First-principles data

* Sc2O2S (scandium oxysulphide) (P-3m1, trigonal): r²SCAN ⟨V_Bader⟩(Sc) 8.9 Å3, ⟨V_Bader⟩(O) 12.9 Å3, ⟨V_Bader⟩(S) 23.9 Å3
* IrLaSi (P2_13, cubic): r²SCAN ⟨V_Bader⟩(La) 22.2 Å3, ⟨V_Bader⟩(Ir) 29.3 Å3, ⟨V_Bader⟩(Si) 14.4 Å3
* CH3NH3SnBr3 (Pm): r2SCAN+rVV10 ⟨V_Bader⟩(N) 13.2 Å3, ⟨V_Bader⟩(H) 5.2 Å3, ⟨V_Bader⟩(Sn) 23.2 Å3, ⟨V_Bader⟩(C) 10.2 Å3, ⟨V_Bader⟩(Br) 39.8 Å3
* PtZr2N (Cmcm, orthorhombic): r²SCAN ⟨V_Bader⟩(Zr) 13.3 Å3, ⟨V_Bader⟩(Pt) 23.0 Å3, ⟨V_Bader⟩(N) 12.3 Å3
* SrCaZnSbP (Cmc21): r2SCAN+rVV10 ⟨V_Bader⟩(Sr) 19.6 Å3, ⟨V_Bader⟩(Ca) 15.2 Å3, ⟨V_Bader⟩(Zn) 18.8 Å3, ⟨V_Bader⟩(Sb) 46.1 Å3, ⟨V_Bader⟩(P) 35.7 Å3
* Sn3GaPd4Sr2 (P-4m2, tetragonal): r²SCAN ⟨V_Bader⟩(Sr) 19.4 Å3, ⟨V_Bader⟩(Pd) 24.0 Å3, ⟨V_Bader⟩(Ga) 19.0 Å3, ⟨V_Bader⟩(Sn) 23.8 Å3
* ZrRh2Au (P4/mmm): r²SCAN ⟨V_Bader⟩(Zr) 12.1 Å3, ⟨V_Bader⟩(Rh) 16.7 Å3, ⟨V_Bader⟩(Au) 18.5 Å3
* SbSe2 (Cm): r2SCAN+rVV10 ⟨V_Bader⟩(Sb) 24.4 Å3, ⟨V_Bader⟩(Se) 29.6 Å3
* Nb2CuSe4 (P3m1, trigonal): r2SCAN+rVV10 ⟨V_Bader⟩(Cu) 14.0 Å3, ⟨V_Bader⟩(Nb) 14.3 Å3, ⟨V_Bader⟩(Se) 24.8 Å3
* Nb6Ta2Ti (C2/m, monoclinic): r²SCAN ⟨V_Bader⟩(Ti) 11.8 Å3, ⟨V_Bader⟩(Ta) 20.1 Å3, ⟨V_Bader⟩(Nb) 18.2 Å3
* Ti2Pd3In2 (R-3m): r²SCAN ⟨V_Bader⟩(Ti) 10.8 Å3, ⟨V_Bader⟩(Pd) 20.5 Å3, ⟨V_Bader⟩(In) 21.4 Å3
* PuLuRa2O6 (Fm-3m, cubic): r2SCAN+U ⟨V_Bader⟩(Ra) 26.4 Å3, ⟨V_Bader⟩(Lu) 11.6 Å3, ⟨V_Bader⟩(Pu) 14.2 Å3, ⟨V_Bader⟩(O) 14.4 Å3
* LiLaSb2 (P4/nmm): r2SCAN+rVV10 ⟨V_Bader⟩(Li) 3.8 Å3, ⟨V_Bader⟩(La) 23.9 Å3, ⟨V_Bader⟩(Sb) 39.2 Å3
* TaCoRhPd (Pmmm): r²SCAN ⟨V_Bader⟩(Ta) 12.7 Å3, ⟨V_Bader⟩(Co) 11.7 Å3, ⟨V_Bader⟩(Rh) 16.0 Å3, ⟨V_Bader⟩(Pd) 15.7 Å3
* AgY8Ge5 (I-4, tetragonal): r²SCAN ⟨V_Bader⟩(Y) 17.3 Å3, ⟨V_Bader⟩(Ag) 34.5 Å3, ⟨V_Bader⟩(Ge) 35.1 Å3
* SrFe2OS2 (Pmmn): r²SCAN ⟨V_Bader⟩(Sr) 17.7 Å3, ⟨V_Bader⟩(Fe) 12.5 Å3, ⟨V_Bader⟩(O) 15.1 Å3, ⟨V_Bader⟩(S) 27.2 Å3
* Pu4NaBr10 (I4/m, tetragonal): r2SCAN+U ⟨V_Bader⟩(Na) 10.6 Å3, ⟨V_Bader⟩(Pu) 24.2 Å3, ⟨V_Bader⟩(Br) 36.3 Å3
* Ba4MgZn3 (P4/mmm): r²SCAN ⟨V_Bader⟩(Ba) 32.8 Å3, ⟨V_Bader⟩(Mg) 39.5 Å3, ⟨V_Bader⟩(Zn) 38.7 Å3
* IrNi2Nb (P4/mmm, tetragonal): r²SCAN ⟨V_Bader⟩(Nb) 11.8 Å3, ⟨V_Bader⟩(Ni) 11.4 Å3, ⟨V_Bader⟩(Ir) 17.8 Å3
* Ti4CP2 (Pbam, orthorhombic): r²SCAN ⟨V_Bader⟩(Ti) 10.2 Å3, ⟨V_Bader⟩(C) 14.7 Å3, ⟨V_Bader⟩(P) 22.4 Å3
* Rb3NaTl2Cl6 (C2/m): r2SCAN+rVV10 ⟨V_Bader⟩(Rb) 28.2 Å3, ⟨V_Bader⟩(Na) 10.2 Å3, ⟨V_Bader⟩(Tl) 32.4 Å3, ⟨V_Bader⟩(Cl) 36.5 Å3
* Zr4ZnSn (P4/mcc): r²SCAN ⟨V_Bader⟩(Zr) 20.1 Å3, ⟨V_Bader⟩(Zn) 21.8 Å3, ⟨V_Bader⟩(Sn) 27.1 Å3
* Ni2Ba2Ge2N (C2/m, monoclinic): r²SCAN ⟨V_Bader⟩(Ba) 27.3 Å3, ⟨V_Bader⟩(Ni) 16.0 Å3, ⟨V_Bader⟩(Ge) 25.5 Å3, ⟨V_Bader⟩(N) 13.7 Å3
* SrAg2ZrF8 (Pmmm): r²SCAN ⟨V_Bader⟩(Ag) 19.6 Å3, ⟨V_Bader⟩(Sr) 16.2 Å3, ⟨V_Bader⟩(Zr) 9.8 Å3, ⟨V_Bader⟩(F) 13.7 Å3